Computed values

DFT (r2SCAN) gives Cu3Ge [P63/mmc] a magnetic moment of 0.00 μB per formula unit.
revPBE predicts that cubic Laves phase SmRh2 (remark: 4f moments left out) has a net moment per formula unit of 0.00 μB.
HISS predicts that NaRuBi2O6 [P21/c, monoclinic] (remark: not the ground state) has a net magnetisation of 3.0 μB per formula unit.
PBEsol+SOC predicts that Tm2O2Te [P-3m1, trigonal] (remark: other calculations of this phase find no net moment) has a net magnetic moment of 2.93 μB/formula unit.
DFT (r2SCAN) gives CaZnSn2 [R3m, rhombohedral] a magnetic moment of 0.00 μB/formula unit.
DFT (r2SCAN) predicts that Ge2TaO6 [Pc, monoclinic] has a total magnetic moment of 0.00 μB per formula unit.
DFT (r2SCAN) predicts that Ba(ClO3)2·H2O [C2/c, monoclinic] has a magnetic moment of 0.00 μB per formula unit.
DFT (r2SCAN) predicts that Hf4Au3AlN2 [P-3m1] has a magnetic moment per formula unit of 0.00 μB.
DFT (r2SCAN) predicts that ZrPd4Pt [Cmmm, orthorhombic] has a net magnetisation of 0.00 μB per formula unit.
DFT (r2SCAN) gives PbBiVO5 [P-1] a magnetic moment of 0.00 μB/formula unit.
DFT-PBEsol gives Ta4VS8 [Cm, monoclinic] (remark: another spin order may be lower) a magnetic moment per formula unit of 0.99 μB.
DFT (r2SCAN) predicts that W3VN4 [P3m1, trigonal] (remark: another spin order may be lower) has a total magnetic moment of 0.87 μB/formula unit.
DFT (r2SCAN) gives Nb4NiSi [I422] a total magnetic moment of 0.00 μB per formula unit.
DFT (r2SCAN) predicts that Ba5Zn2Ga3Pb [P-6m2, hexagonal] has a net moment per formula unit of 0.00 μB.
DFT (r2SCAN) gives Co6Al2BC [R-3m, rhombohedral] (remark: another spin order may be lower) a total magnetic moment of 5.07 μB/formula unit.
r2SCAN+U+rVV10 gives MgMoF6 [R-3, rhombohedral] (remark: the magnetic order is undecided) a net magnetic moment of 2.0 μB per formula unit.